When hexagonal Be3In (P-6m2) is calculated with r²SCAN, the conventional cell volume (4 atoms) is 53.72 Å³. We ran r²SCAN+rVV10 on cubic Lu2MgOs (Fm-3m) and found that its conventional cell volume (Z = 4) is 322.9 Å³ and its volume per atom is 20.18 Å³. We ran rev-vdW-DF2 on trigonal In3GaTe2Se2 (P3m1) and found that its conventional cell volume is 254.3 Å³ and its number of formula units Z is 1. When MgCuPtZn3 (Amm2) is calculated with r²SCAN+SOC, the conventional cell volume is 184.4 Å³ and the number of formula units Z is 2. We ran rev-vdW-DF2 on monoclinic PtNb2S6 (C2/m) and found that its conventional cell volume is 344.9 Å³, its number of atoms in the cell is 18 and its volume per atom is 19.16 Å³. We ran r²SCAN+rVV10 on Tl2PrPmSe4 (P2/m) and found that its conventional cell volume is 243.2 Å³ and its number of atoms in the cell is 8. We ran GGA-PBEsol on tetragonal HfSb2 (I4/mcm) and found that its conventional cell volume (12 atoms) is 277.4 Å³. We ran AM05 on tetragonal ordered Ti0.5Zr0.5N (P4/mmm) and found that its conventional cell volume (4 atoms) is 42.69 Å³. When D03 LaMg3 is calculated with r²SCAN+rVV10, the conventional cell volume is 418.2 Å³, the number of atoms in the cell is 16 and the volume per atom is 26.14 Å³. When tetragonal Sr2Ca2Sb2Se (I4/mmm) is calculated with r²SCAN, the conventional cell volume (14 atoms) is 489.9 Å³. We ran r²SCAN on monoclinic Co2Rh (C2/m) and found that its conventional cell volume (Z = 4) is 144.7 Å³. We ran DFT-LDA on rhombohedral InAsO3 (R3m) and found that its conventional cell volume (hexagonal axes) is 224.3 Å³, its number of atoms in the cell is 15 and its volume per atom is 14.95 Å³. We ran PBEsol+D3(BJ) on MgCu2-type SrAl2 and found that its conventional cell volume (Z = 8) is 526.7 Å³ and its volume per atom is 21.95 Å³. We ran GGA-PBEsol on cubic MoZn7 (Fm-3m) and found that its conventional cell volume is 450.9 Å³, its number of atoms in the cell is 32 and its volume per atom is 14.09 Å³. We ran r²SCAN on cubic NiPdCuZn (F-43m) and found that its conventional cell volume (Z = 4) is 198.9 Å³ and its volume per atom is 12.43 Å³. When orthorhombic La6Co2Ag (Immm) is calculated with r²SCAN, the conventional cell volume is 1024 Å³, the number of atoms in the cell is 36 and the volume per atom is 28.45 Å³. When Si6C4SnGe (P1) is calculated with DFT-LDA, the conventional cell volume is 158.5 Å³ and the number of formula units Z is 1. When hexagonal Ru3Rh (P-6m2) is calculated with r²SCAN, the conventional cell volume (Z = 1) is 54.20 Å³ and the volume per atom is 13.55 Å³. We ran DFT-LDA on NbAgCu4 (F-43m) and found that its conventional cell volume (Z = 4) is 303.4 Å³. When rhombohedral TaMo (R-3m) is calculated with GGA-PBE, the conventional cell volume (hexagonal axes) is 104.6 Å³ and the number of atoms in the cell is 6. When rhombohedral Y6UO12 (R-3) is calculated with r²SCAN, the conventional cell volume (hexagonal axes, Z = 3) is 802.6 Å³. When WTaMoRu5 (Cm) is calculated with GGA-PBEsol, the conventional cell volume (Z = 2) is 230.4 Å³. When hexagonal Co2NbMoS6 (P6_3/mmc) is calculated with r²SCAN+rVV10, the conventional cell volume is 348.6 Å³ and the number of atoms in the cell is 20. We ran r²SCAN on orthorhombic CrRuP (Pnma) and found that its conventional cell volume (12 atoms) is 160.2 Å³.